crystal	symmetry	functional	remark	energy of mixing ΔE_mix (reference states: MgCdZnTe3 and MgHgZnTe3, both in space group P2) [meV per atom]
Mg2CdHgZn2Te6	No. 3	LAK	doubtful: it includes the strain energy of another functional's geometry	-0.169